First-principles data

With r²SCAN+rVV10 with HSE06 band edges, we obtain for a Mg-on-In substitution (Mg_In) in orthorhombic Cs₂RbInP₂ (Ibam) (at the allowed chemical potentials that minimize its formation energy) (remark: further charges may be stable) an E_form (EF at midgap) of 0.72 eV.
With r²SCAN+rVV10, we obtain for Pb4SnTeS4 (R3m) a convex hull distance ΔE_hull of 28 meV atom⁻¹, a cohesive energy of the solid of 3.65 eV per atom, a density of 7.34 g/cm^3 and an E_form (SOC) of -0.486 eV per atom.
Calculations on amorphous Sb33Te42Se25 with r²SCAN with HSE06's shift (remark: a learned potential made the glass) yield an optical constant n at 1550 nm of 4.606.
With r²SCAN, we obtain for monoclinic Mg₅In₅Ga₂ (C2/m) an unscreened plasma energy of the conduction electrons of 6.85 eV, a smallest principal Drude plasma energy ħω_p of 6.43 eV, a lowest-energy plasmon of 11.81 eV, a −ε1/ε2 at 633 nm of 1.8, a fraction of incident sunlight absorbed by an opaque specimen of 13 % and a visible light transmittance of a 10 nm film of 14 %.
Calculations on orthorhombic Ge₄SPoTe₂ (Fmm2) ((001)-plane biaxial strain: +2.4%, cell clamped out of plane) with HSE06 yield a calculated bandgap of 0.55 eV.
With HSE06, we obtain for K3(O2)2Cl (Immm) a maximum magnitude of the atomic-sphere moment μ(O) of 0.32 μ_B.
Calculations on ZnC4O4·2H2O (C2/c) with a fit to the RPA's screening (on r²SCAN's bands) yield a screening parameter μ of 1.35 Å⁻¹.
Calculations on a neutral Rb vacancy (V_Rb) (10-fold site) in tetragonal Rb₅CoTeO₂ (P4/mmm) (cell size N_atoms = 36) with HSE06 yield a cell spin magnetic moment of 9 μ_B.